Calculated properties

At the r2SCAN meta-GGA level, Ga2TaO5 in I4/m shows a unit-cell volume (128 atoms) of 1559 Å³ and a volume per atom of 12.18 Å³. At the DFT (PBEsol) level, NaLiTe2 in P3m1 shows a unit cell volume of 223.8 Å³ and a number of formula units Z of 2. At the DFT (PBEsol) level, WS3 (tungsten trisulfide) in Cmcm shows a cell volume V (Z = 4) of 410.8 Å³. According to PET-OMAD-S (machine-learned potential), SrSnSeS in Cm has a unit-cell volume of 432.7 Å³ and a number of atoms in the cell of 16. At the r2SCAN meta-GGA level, cubic Laves phase NdMg2 shows a cell volume V of 654.0 Å³, a number of formula units Z of 8 and a volume per atom of 27.25 Å³. According to HSE06 hybrid DFT, Rh2PdIn2S2 in C2/m has a cell volume V of 253.3 Å³ and a number of formula units Z of 2. At the DFT-LDA level, Au3Si in Cmmm shows a volume of the conventional unit cell (Z = 2) of 131.5 Å³. At the HSE06 hybrid DFT level, RuPtAg2Al4 in P4mm shows a unit cell volume (Z = 1) of 119.4 Å³. At the r2SCAN meta-GGA level, Pr3Nd2Pt2Bi in I-42m shows a unit cell volume of 932.8 Å³ and a number of formula units Z of 4. According to r2SCAN+D3(BJ), C5H9NO3S in P1 has a volume of the conventional unit cell of 171.4 Å³ and a number of atoms in the cell of 19. At the HSE06 hybrid DFT level, Ni3Sb in I4/mmm shows a volume of the unit cell of 99.75 Å³, a number of formula units Z of 2 and a volume per atom of 12.47 Å³. At the HSE06 hybrid DFT level, Mg2PdAuAl in C2/c shows a cell volume of 363.0 Å³, a number of formula units Z of 4 and a volume per atom of 18.15 Å³. At the HSE06 hybrid DFT level, In4GaAlP2As4 in P1 shows a unit cell volume of 306.2 Å³, a number of atoms in the cell of 12 and a volume per atom of 25.52 Å³. At the DFT-LDA level, MoWGe2Si2 in C2/m shows a unit cell volume of 167.7 Å³, a number of atoms in the cell of 12 and a volume per atom of 13.97 Å³. According to rev-vdW-DF2, Na3HS in Cmcm has a cell volume V (20 atoms) of 386.4 Å³. According to r2SCAN meta-GGA, RbIrPbH6 in P63mc has a unit cell volume (18 atoms) of 257.2 Å³. At the PET-MAD-S 1.6 (machine-learned potential) level, InGaS2 in I222 shows a volume of the unit cell of 373.9 Å³, a number of formula units Z of 4 and a volume per atom of 23.37 Å³. At the DFT (PBEsol) level, BiMoN3 in C2/c shows a unit cell volume (40 atoms) of 640.8 Å³. According to r2SCAN meta-GGA, NbMo2 in P-3m1 has a volume of the unit cell of 49.00 Å³ and a number of atoms in the cell of 3. At the LAK level, LaSbS2Br2 in P21/c shows a unit-cell volume (Z = 8) of 1468 Å³ and a volume per atom of 30.58 Å³. At the r2SCAN meta-GGA level, Ca4In3 in R-3 shows a unit cell volume (hexagonal axes) of 1241 Å³, a number of atoms in the cell of 42 and a volume per atom of 29.54 Å³. At the DFT (PBEsol) level, SiC (silicon carbide) in P-6m2 shows a unit cell volume (2 atoms) of 18.21 Å³. According to r2SCAN meta-GGA, Ag4TeF10 in I4/m has a unit cell volume (30 atoms) of 411.3 Å³. At the PW91 level, GaInAsSb in C2/m shows a unit-cell volume of 194.3 Å³, a number of atoms in the cell of 8 and a volume per atom of 24.28 Å³. According to DFT (PBEsol), Lu3ScN2O3 in Cm has a unit cell volume of 249.1 Å³ and a number of atoms in the cell of 18. At the r2SCAN+rVV10 level, NOF3 in R3m shows a unit cell volume (hexagonal axes) of 207.3 Å³ and a number of atoms in the cell of 15. At the r2SCAN meta-GGA level, Ir5Si4 in P4/m shows a unit cell volume (Z = 1) of 123.6 Å³. According to r2SCAN+rVV10, CO2 (carbon dioxide) in Pa-3 has a volume of the unit cell of 161.0 Å³ and a number of atoms in the cell of 12. At the r2SCAN meta-GGA level, marcasite-type nickel diarsenide shows a unit cell volume (Z = 2) of 97.46 Å³. According to r2SCAN+rVV10, AgBiTe2 (silver bismuth telluride) in R-3m has a cell volume V (hexagonal axes) of 349.7 Å³, a number of atoms in the cell of 12 and a volume per atom of 29.14 Å³. According to r2SCAN meta-GGA, Sc3Si in Pnma has a unit cell volume of 350.1 Å³ and a number of atoms in the cell of 16. According to r2SCAN+D3(BJ), InBi (indium bismuthide) in P63mc has a unit-cell volume (Z = 2) of 151.1 Å³ and a volume per atom of 37.78 Å³.